{"formula": "MgFe2O4", "sg": "Cmcm", "xc": "r²SCAN+U", "electron mass (along a) [m_e]": 1.0, "electron mass (along c) [m_e]": 33, "electron mass (along b) [m_e]": 38}
{"formula": "Li2CeAcTe4", "sg": "P2/m", "xc": "r²SCAN+rVV10", "electron mass (at 14° from [10−1]) [m_e]": 5.5, "electron mass (along b) [m_e]": 5.8, "electron mass (at 11° from [101]) [m_e]": 9.7}
{"formula": "Li3Sc2NpS6", "sg": "C2/m", "xc": "r²SCAN", "electron mass (along b) [m_e]": 0.58, "electron mass (at 9° from the normal to the bc plane) [m_e]": 0.60, "electron mass (at 9° from c) [m_e]": 0.85}
{"formula": "In2Se3", "sg": "P-3m1", "xc": "r²SCAN+rVV10", "electron mass (in the ab plane) [m_e]": 0.22, "electron mass (along c) [m_e]": 0.32, "lab value": "In2Se3 (phase not stated): electron mass = 0.24 m_e"}
{"formula": "ordered Mg0.5Cd0.5Se", "sg": "P3m1", "xc": "r²SCAN+rVV10", "electron mass (in the ab plane) [m_e]": 0.15, "electron mass (along c) [m_e]": 0.13}
{"formula": "Rb2(O2)F2", "sg": "P2_1/c", "xc": "r²SCAN", "electron mass (along c) [m_e]": 7.6, "electron mass (along b) [m_e]": 26}
{"formula": "KNaMgTe2", "sg": "I-4m2", "xc": "r²SCAN+rVV10", "electron mass (in the ab plane) [m_e]": 0.23, "electron mass (along c) [m_e]": 0.26}
{"formula": "ZnAlPSe", "sg": "R3m", "xc": "r²SCAN", "electron mass (in the ab plane) [m_e]": 0.37, "electron mass (along c) [m_e]": 0.39}
{"formula": "KMnCl3", "sg": "Pnma", "xc": "r²SCAN+U", "electron mass (along b) [m_e]": 0.91, "electron mass (along a) [m_e]": 3.1}
{"formula": "Ba2OsO5(OH)", "sg": "Cm", "xc": "r²SCAN", "electron mass (along b) [m_e]": 2.4, "electron mass (at 2° from c) [m_e]": 2.7, "electron mass (at 2° from the normal to the bc plane) [m_e]": 3.5}
{"formula": "YTaS4", "sg": "C2/c", "xc": "r²SCAN+rVV10", "electron mass (at 10° from a) [m_e]": 0.58, "electron mass (along b) [m_e]": 1.6, "electron mass (at 10° from the normal to the ab plane) [m_e]": 1.8}
{"formula": "Tl3InO3", "sg": "P2_1/m", "xc": "r²SCAN+rVV10", "electron mass (along b) [m_e]": 0.19, "electron mass (at 3° from [101]) [m_e]": 0.33, "electron mass (at 14° from [10−1]) [m_e]": 0.40}
{"formula": "FrRbAu2", "sg": "Amm2", "xc": "r²SCAN", "electron mass (along a) [m_e]": 0.14, "electron mass (along c) [m_e]": 0.22, "electron mass (along b) [m_e]": 0.40}
{"formula": "Lu3(SeO3)4F", "sg": "P6_3", "xc": "r²SCAN", "electron mass (in the ab plane) [m_e]": 6.8, "electron mass (along c) [m_e]": 6.8}
{"formula": "La6RhBr10", "sg": "P-1", "xc": "r²SCAN+rVV10", "electron mass (at 14° from c) [m_e]": 2.6, "electron mass (at 14° from [1−10]) [m_e]": 6.0, "electron mass (at 17° from [111]) [m_e]": 8.9}
{"formula": "CsSiB3O7", "sg": "Pna21", "xc": "r²SCAN", "electron mass (along b) [m_e]": 0.51, "electron mass (along a) [m_e]": 0.52, "electron mass (along c) [m_e]": 0.58}
{"formula": "C12H10Br2O3", "sg": "P-1", "xc": "r²SCAN+rVV10", "electron mass (at 9° from c) [m_e]": 6.1, "electron mass (at 16° from b) [m_e]": 9.7, "electron mass (at 16° from the normal to the bc plane) [m_e]": 14}
{"formula": "ScAlSe3", "sg": "Ama2", "xc": "r²SCAN+rVV10", "electron mass (along a) [m_e]": 0.36, "electron mass (along c) [m_e]": 3.4}
{"formula": "LuAgTe2", "sg": "P-3m1", "xc": "r²SCAN+rVV10", "electron mass (in the ab plane) [m_e]": 0.38, "electron mass (along c) [m_e]": 1.6}
{"formula": "Pr4NS3Cl3", "sg": "P6_3mc", "xc": "r²SCAN", "electron mass (in the ab plane) [m_e]": 4.2, "electron mass (along c) [m_e]": 2.4}
{"formula": "RePCl9", "sg": "P-1", "xc": "r²SCAN+rVV10", "electron mass (at 18° from [011]) [m_e]": 14, "electron mass (at 20° from [10−1]) [m_e]": 24}
{"formula": "K6CdTe4", "sg": "P6_3mc", "xc": "r²SCAN+rVV10", "electron mass (in the ab plane) [m_e]": 0.30, "electron mass (along c) [m_e]": 0.38}
{"formula": "Fr2TlF5", "sg": "P4/mmm", "xc": "r²SCAN", "electron mass (in the ab plane) [m_e]": 0.95, "electron mass (along c) [m_e]": 0.66}
{"formula": "Sc2O2S", "sg": "P6_3/mmc", "xc": "r²SCAN", "electron mass (in the ab plane) [m_e]": 0.72, "electron mass (along c) [m_e]": 1.2}